Computed values

| crystal | space group | functional | result |
|---|---|---|---|
| InAgLa₄ | P4/mmm, no. 123 | r2SCAN | shortest La–Ag distance 3.32 angstrom; shortest La–In distance 3.39 angstrom |
| K3PdSc2O6 | C2/m | r2SCAN | shortest Pd–O distance 2.10 angstrom; shortest Sc–O distance 2.10 angstrom; shortest K–O distance 2.57 angstrom |
| Ga₂LiKBr₈ | R3̄, no. 148 | r2SCAN+rVV10 | shortest Ga–Br distance 2.33 angstrom; shortest Li–Br distance 2.75 angstrom; shortest K–Br distance 3.74 angstrom |
| CuAm2(SO4)2(TeO3)2 | P-1 | r2SCAN+U | shortest S–O distance 1.46 angstrom; shortest Te–O distance 1.89 angstrom; shortest Cu–O distance 1.95 angstrom; shortest Am–O distance 2.36 angstrom |
| GaPdRhZr | F4̄3m, no. 216 | r2SCAN | shortest Rh–Ga distance 2.75 angstrom; shortest Zr–Pd distance 2.75 angstrom; shortest Zr–Rh distance 2.75 angstrom |
| BiPd₆Zr | P4/mmm, no. 123 | r2SCAN | dNN(Pd–Pd) 2.80 angstrom; shortest Zr–Pd distance 2.80 angstrom; shortest Pd–Bi distance 2.86 angstrom |
| K2NaTlCl6 | P21/c | r2SCAN+rVV10 | shortest Tl–Cl distance 2.59 angstrom; shortest Na–Cl distance 2.72 angstrom; shortest K–Cl distance 3.11 angstrom |
| Cu₅Pd₆Mg | Immm, no. 71 | r2SCAN | shortest Pd–Cu distance 2.57 angstrom; shortest Mg–Pd distance 2.63 angstrom |
| CsAtCl₂ | R3̄m, no. 166 | r2SCAN+rVV10 | shortest At–Cl distance 2.63 angstrom; shortest Cs–Cl distance 3.63 angstrom |
| PbZnCs₂ | Cmcm, no. 63 | r2SCAN | shortest Zn–Pb distance 2.65 angstrom; shortest Cs–Zn distance 3.87 angstrom |
| Mg5Si2O8F2 | P21/c | r2SCAN | shortest Si–O distance 1.61 angstrom; shortest Mg–F distance 1.99 angstrom; shortest Mg–O distance 1.99 angstrom |
| FeIr3 | I4/mmm | r2SCAN | shortest Fe–Ir distance 2.69 angstrom; dNN(Ir–Ir) 2.69 angstrom |